Calculated properties

Task: estimate the PBEsol+SOC result for Sn2GePb5 (Pm).
Answer: N(E) within ~0.2 eV of EF 0.168 states/eV per atom

Q: What does r²SCAN give for Ti2CoPd2Si4 (P-3m1) (uniaxial ε_[11-20] = +1.6%, ε⊥ = 0)?
A: The N(E) within ~0.2 eV of EF is 0.594 states/eV per atom, the E_strain is 2.941 meV per atom and the uniaxial stress (tension positive) is 3.659 GPa.

Q: What does r2SCAN+rVV10 give for Ni2AuGa (P4/mmm) (+2.4% biaxial strain parallel to (001), zero out-of-plane strain)?
A: The N(E) within ~0.2 eV of EF is 0.446 states/eV per atom, the average band velocity magnitude at EF is 2.304 10⁵ m/s, the E_strain is 16.69 meV per atom and the mean biaxial stress (tension positive) is 8.512 GPa.

Task: estimate the r²SCAN result for Sn5Ge2Pb3 (Imm2).
Answer: N(E) within ~0.2 eV of EF 0.180 states/eV per atom

Q: What does TASK give for Nb3Al2Mo4 (P-3m1) (-3% uniaxial deformation along [1-100])?
A: The N(E) within ~0.2 eV of EF is 0.537 states/eV per atom.

Q: What does optB86b-vdW give for MnCoPtNi (Pmmm) (+1.5% biaxial strain parallel to (001), zero out-of-plane strain)?
A: The N(E) within ~0.2 eV of EF is 1.292 states/eV per atom, the average band velocity magnitude at EF is 2.451 10⁵ m/s, the spin polarization around the Fermi energy is 19.26 %, the largest local magnetic moment (spin contribution) is 2.997 μB, the E_strain is 7.578 meV per atom and the mean biaxial stress (tension positive) is 6.146 GPa.

Q: What does WC give for CaAg2Ga2(1 0 0) (P4/nmm) (4.3-Å-thick slab) (remark: doubtful)?
A: The N(E) within ~0.2 eV of EF is 0.673 states/eV per atom.

Task: estimate the HSE result for MoWAl (Cmcm).
Answer: N(E) within ~0.2 eV of EF 0.392 states/eV per atom

Task: estimate the optB86b-vdW result for ZrNiSi (I4/mmm).
Answer: N(E) within ~0.2 eV of EF 0.682 states/eV per atom

Task: estimate the r²SCAN result for MgTaBi (P4/nmm).
Answer: N(E) within ~0.2 eV of EF 0.655 states/eV per atom

Task: estimate the HSE result for IrRhAgGa (F-43m) (keeping the IrRhZnGa lattice).
Answer: N(E) within ~0.2 eV of EF 0.510 states/eV per atom and average band velocity magnitude at EF 6.818 10⁵ m/s

Task: estimate the mBEEF result for V5Ru2Fe (I4/mmm) (+1% uniaxial deformation along [001]).
Answer: N(E) within ~0.2 eV of EF 0.715 states/eV per atom